r2SCAN meta-GGA gives neptunium-237 Mössbauer spectra of Np2Be4AlSi3 [P-4m2] a Np isomer shift relative to NpAl2 of 13 mm/s.
r2SCAN+rVV10 predicts that neptunium-237 Mössbauer spectra of Hg2NpO4 [P-1] has a Np isomer shift relative to NpAl2 of -53 mm/s.
r2SCAN+rVV10 predicts that neptunium-237 Mössbauer spectra of NpSbTe [P4/nmm] has a Np isomer shift relative to NpAl2 of 25 mm/s.
r2SCAN meta-GGA gives neptunium-237 Mössbauer spectra of NpCuPO [P4/nmm] a Np isomer shift relative to NpAl2 of 5 mm/s.
r2SCAN+rVV10 gives neptunium-237 Mössbauer spectra of Cs2Ac2NpSe6 [C2/m] a Np isomer shift relative to NpAl2 of 0.00 mm/s.
r2SCAN meta-GGA gives neptunium-237 Mössbauer spectra of CsPb2NpCl8 [P-1] a Np isomer shift relative to NpAl2 of 30 mm/s.
r2SCAN meta-GGA gives the 237Np Mössbauer spectrum of KNpSnCl6 [P-31c] a Np isomer shift relative to NpAl2 of 30 mm/s.
r2SCAN meta-GGA predicts that neptunium-237 Mössbauer spectra of Na3UNp2N6 [C2/m] has a Np isomer shift relative to NpAl2 of -18 mm/s.